tetragonal CuZn2AlS4 (copper zinc aluminum sulfide) (I-42m, tetragonal); r²SCAN; shear modulus G 37 GPa; E-modulus 96 GPa
orthorhombic VFe2B4 (vanadium iron boride) (Immm, orthorhombic); r²SCAN; shear modulus G 202 GPa; E-modulus 474 GPa
phase Egg (AlSiO3(OH)); r²SCAN; shear modulus G 115 GPa; E-modulus 272 GPa; Poisson's ratio σ 0.18; mass density 3.70 g/cc; bulk modulus under hydrostatic loading 107 GPa; A^U 1.7 [observed: density 3.84 g/cm³ (phase Egg)]
monoclinic Ac2(CN2)S2 (C2/m, monoclinic); r²SCAN; shear modulus G 27.5 GPa; E-modulus 73.0 GPa; Poisson's ratio σ 0.33; mass density 5.94 g/cc; bulk modulus under hydrostatic loading 67.6 GPa; A^U 0.94